We ran r²SCAN+U on VOF2 (space group P1) and found that its number of electrons in occupied 3d states per V atom is 2.9, its VBM-referenced center of mass of the occupied V 3d partial DOS is -3.74 eV, its number of electrons in occupied 2p states per O atom is 4.6, its VBM-referenced center of mass of the occupied O 2p partial DOS is -3.75 eV, its number of electrons in occupied 2p states per F atom is 5.6 and its VBM-referenced center of mass of the occupied F 2p partial DOS is -4.88 eV. We ran r²SCAN on LiAgAl (space group #156) and found that its number of electrons in occupied 4d states per Ag atom is 9.8, its occupied Ag 4d band centre relative to EF is -5.81 eV, its number of electrons in occupied 3p states per Al atom is 2.7 and its occupied Al 3p band centre relative to EF is -3.15 eV. We ran r²SCAN on KHgF₄ (space group #140) and found that its number of electrons in occupied 3p states per K atom is 6.0, its VBM-referenced center of mass of the occupied K 3p partial DOS is -9.84 eV, its number of electrons in occupied 5d states per Hg atom is 9.5, its VBM-referenced center of mass of the occupied Hg 5d partial DOS is -5.21 eV, its number of electrons in occupied 2p states per F atom is 5.6 and its VBM-referenced center of mass of the occupied F 2p partial DOS is -2.23 eV. When Ru(TeO3)2 (space group P21/c) is calculated with r²SCAN, the number of electrons in occupied 4d states per Ru atom is 5.9, the VBM-referenced center of mass of the occupied Ru 4d partial DOS is -3.61 eV, the number of electrons in occupied 5s states per Te atom is 1.4, the VBM-referenced center of mass of the occupied Te 5s partial DOS is -9.38 eV, the number of electrons in occupied 5p states per Te atom is 1.9 and the VBM-referenced center of mass of the occupied Te 5p partial DOS is -5.32 eV. When TaRuOsAl (space group #216) is calculated with r²SCAN, the number of electrons in occupied 5d states per Ta atom is 3.7, the occupied Ta 5d band centre relative to EF is -3.81 eV, the number of electrons in occupied 4d states per Ru atom is 7.4, the occupied Ru 4d band centre relative to EF is -3.12 eV, the number of electrons in occupied 5d states per Os atom is 7.1 and the occupied Os 5d band centre relative to EF is -3.25 eV. We ran r²SCAN on Ti₂V₄C₃S₃ (space group #15) and found that its number of electrons in occupied 3p states per S atom is 4.6 and its occupied S 3p band centre relative to EF is -5.33 eV. When BiCoRhO₆ (space group #149) is calculated with r²SCAN+U, the number of electrons in occupied 6s states per Bi atom is 1.5, the occupied Bi 6s band centre relative to EF is -9.06 eV, the number of electrons in occupied 6p states per Bi atom is 1.1, the occupied Bi 6p band centre relative to EF is -5.03 eV, the number of electrons in occupied 3d states per Co atom is 7.1 and the occupied Co 3d band centre relative to EF is -2.79 eV. We ran r²SCAN on Hf₂Zr₃Rh₂ (space group #12) and found that its number of electrons in occupied 5d states per Hf atom is 2.9, its occupied Hf 5d band centre relative to EF is -1.69 eV, its number of electrons in occupied 4d states per Zr atom is 3.0, its occupied Zr 4d band centre relative to EF is -1.95 eV, its number of electrons in occupied 4d states per Rh atom is 8.3 and its occupied Rh 4d band centre relative to EF is -3.33 eV.